Calculated properties

Formula; Space group; System; Theory; Remark; Result
Al2MgO4; Cmcm; electron carriers; r2SCAN+SOC; -; "300 K Seebeck coefficient when doped to 1e+18 carriers per cubic centimeter -370 μV K⁻¹; 300 K Seebeck coefficient when doped to 1e+19 carriers per cubic centimeter -183 μV K⁻¹; 300 K Seebeck coefficient when doped to 1e+20 carriers per cubic centimeter -53 μV K⁻¹"
Ag2GeMgS4; Pmn2_1; p-type conduction; HSE06+SOC; -; "300 K Seebeck coefficient when doped to 1e+18 carriers per cubic centimeter 544 μV K⁻¹; 300 K Seebeck coefficient when doped to 1e+19 carriers per cubic centimeter 348 μV K⁻¹; 300 K Seebeck coefficient when doped to 1e+20 carriers per cubic centimeter 174 μV K⁻¹; 300 K Seebeck coefficient when doped to 1e+21 carriers per cubic centimeter 66 μV K⁻¹"
Ba2SSe3Si; P2_1/m; electron carriers; r2SCAN+SOC; -; "300 K Seebeck coefficient when doped to 1e+18 carriers per cubic centimeter -538 μV K⁻¹; 300 K Seebeck coefficient when doped to 1e+19 carriers per cubic centimeter -342 μV K⁻¹; 300 K Seebeck coefficient when doped to 1e+20 carriers per cubic centimeter -159 μV K⁻¹; 300 K Seebeck coefficient when doped to 1e+21 carriers per cubic centimeter -52 μV K⁻¹"
BaO6V2; C2/m; p-type conduction; HSE06+SOC; The holes are so heavy that they may hop rather than move in bands, which the calculation assumes; "300 K Seebeck coefficient when doped to 1e+18 carriers per cubic centimeter 806 μV K⁻¹; 300 K Seebeck coefficient when doped to 1e+19 carriers per cubic centimeter 608 μV K⁻¹; 300 K Seebeck coefficient when doped to 1e+20 carriers per cubic centimeter 410 μV K⁻¹; 300 K Seebeck coefficient when doped to 1e+21 carriers per cubic centimeter 214 μV K⁻¹"
Al2Te5; I4/m; electron carriers; r2SCAN+SOC; -; "300 K Seebeck coefficient when doped to 1e+18 carriers per cubic centimeter -424 μV K⁻¹; 300 K Seebeck coefficient when doped to 1e+19 carriers per cubic centimeter -240 μV K⁻¹; 300 K Seebeck coefficient when doped to 1e+20 carriers per cubic centimeter -123 μV K⁻¹; 300 K Seebeck coefficient when doped to 1e+21 carriers per cubic centimeter -64 μV K⁻¹"
Cl3NbSe; P2/c; p-type conduction; r2SCAN+SOC; The undoped crystal's own electrons and holes change the coefficient by 10 μV/K or more up to 10¹⁹ per cm³ at 900 K, and the second set's often at heavier doping and lower temperature too. Those values hang on the gap, and on giving electrons and holes the same relaxation time. r2SCAN usually makes a gap too narrow. HSE06 gives these bands a gap of 1.81 eV; "300 K Seebeck coefficient when doped to 1e+18 carriers per cubic centimeter 579 μV K⁻¹; 300 K Seebeck coefficient when doped to 1e+19 carriers per cubic centimeter 382 μV K⁻¹; 300 K Seebeck coefficient when doped to 1e+20 carriers per cubic centimeter 195 μV K⁻¹; 300 K Seebeck coefficient when doped to 1e+21 carriers per cubic centimeter 61 μV K⁻¹"
Ag3TaTe4; P-43m; electron carriers; HSE06+SOC; -; "300 K Seebeck coefficient when doped to 1e+18 carriers per cubic centimeter -626 μV K⁻¹; 300 K Seebeck coefficient when doped to 1e+19 carriers per cubic centimeter -428 μV K⁻¹; 300 K Seebeck coefficient when doped to 1e+20 carriers per cubic centimeter -234 μV K⁻¹; 300 K Seebeck coefficient when doped to 1e+21 carriers per cubic centimeter -67 μV K⁻¹"
ZnSiAsP; I212121; holes; HSE06+SOC; -; "300 K Seebeck coefficient when doped to 1e+18 carriers per cubic centimeter 450 μV K⁻¹; 300 K Seebeck coefficient when doped to 1e+19 carriers per cubic centimeter 268 μV K⁻¹; 300 K Seebeck coefficient when doped to 1e+20 carriers per cubic centimeter 130 μV K⁻¹; 300 K Seebeck coefficient when doped to 1e+21 carriers per cubic centimeter 50 μV K⁻¹"
O6Re2Sb; C2/c; p-type conduction; r2SCAN+SOC; The undoped crystal's own electrons and holes change the coefficient by 10 μV/K or more up to 10²¹ per cm³ at 300 K, up to 10²¹ at 600 K and up to 10²¹ at 900 K, and the second set's often at heavier doping and lower temperature too. Those values, of which some even have their sign reversed, hang on the overlap, and on giving electrons and holes the same relaxation time. r2SCAN can close a real gap. HSE06 gives these bands no gap; "300 K Seebeck coefficient when doped to 1e+18 carriers per cubic centimeter -9 μV K⁻¹; 300 K Seebeck coefficient when doped to 1e+19 carriers per cubic centimeter -9 μV K⁻¹; 300 K Seebeck coefficient when doped to 1e+20 carriers per cubic centimeter -9 μV K⁻¹; 300 K Seebeck coefficient when doped to 1e+21 carriers per cubic centimeter -14 μV K⁻¹"
rhombohedral Ca3SiO5; R3m; electrons; r2SCAN+SOC; -; "300 K Seebeck coefficient when doped to 1e+18 carriers per cubic centimeter -410 μV K⁻¹; 300 K Seebeck coefficient when doped to 1e+19 carriers per cubic centimeter -219 μV K⁻¹; 300 K Seebeck coefficient when doped to 1e+20 carriers per cubic centimeter -73 μV K⁻¹"
BaCuLaO3; Cmcm; electron carriers; HSE06+SOC; -; "300 K Seebeck coefficient when doped to 1e+18 carriers per cubic centimeter -608 μV K⁻¹; 300 K Seebeck coefficient when doped to 1e+19 carriers per cubic centimeter -410 μV K⁻¹; 300 K Seebeck coefficient when doped to 1e+20 carriers per cubic centimeter -212 μV K⁻¹; 300 K Seebeck coefficient when doped to 1e+21 carriers per cubic centimeter -47 μV K⁻¹"
Cu2BeSnTe4; I-4; holes; HSE06+SOC; -; "300 K Seebeck coefficient when doped to 1e+18 carriers per cubic centimeter 397 μV K⁻¹; 300 K Seebeck coefficient when doped to 1e+19 carriers per cubic centimeter 224 μV K⁻¹; 300 K Seebeck coefficient when doped to 1e+20 carriers per cubic centimeter 88 μV K⁻¹; 300 K Seebeck coefficient when doped to 1e+21 carriers per cubic centimeter 30 μV K⁻¹"
BrNZn2; Pna2_1; electron carriers; r2SCAN+SOC; -; "300 K Seebeck coefficient when doped to 1e+18 carriers per cubic centimeter -310 μV K⁻¹; 300 K Seebeck coefficient when doped to 1e+19 carriers per cubic centimeter -133 μV K⁻¹; 300 K Seebeck coefficient when doped to 1e+20 carriers per cubic centimeter -35 μV K⁻¹"
Bi2Sb2Se3Te3; R3m; electron carriers; r2SCAN+SOC; The undoped crystal's own electrons and holes change the coefficient by 10 μV/K or more up to 10¹⁹ per cm³ at 300 K, up to 10¹⁹ at 600 K and up to 10²⁰ at 900 K, and the second set's often at heavier doping and lower temperature too. Those values, of which some even have their sign reversed, hang on the gap, and on giving electrons and holes the same relaxation time. r2SCAN usually makes a gap too narrow. HSE06 gives these bands a gap of 0.06 eV; "300 K Seebeck coefficient when doped to 1e+19 carriers per cubic centimeter -178 μV K⁻¹; 300 K Seebeck coefficient when doped to 1e+20 carriers per cubic centimeter -47 μV K⁻¹"
GaS; P-6m2; electron carriers; HSE06+SOC; -; "300 K Seebeck coefficient when doped to 1e+18 carriers per cubic centimeter -605 μV K⁻¹; 300 K Seebeck coefficient when doped to 1e+19 carriers per cubic centimeter -407 μV K⁻¹; 300 K Seebeck coefficient when doped to 1e+20 carriers per cubic centimeter -209 μV K⁻¹; 300 K Seebeck coefficient when doped to 1e+21 carriers per cubic centimeter -48 μV K⁻¹"
Ba2CuO4Sc; P4/mmm; electron carriers; r2SCAN+SOC; -; "300 K Seebeck coefficient when doped to 1e+18 carriers per cubic centimeter -621 μV K⁻¹; 300 K Seebeck coefficient when doped to 1e+19 carriers per cubic centimeter -423 μV K⁻¹; 300 K Seebeck coefficient when doped to 1e+20 carriers per cubic centimeter -231 μV K⁻¹; 300 K Seebeck coefficient when doped to 1e+21 carriers per cubic centimeter -80 μV K⁻¹"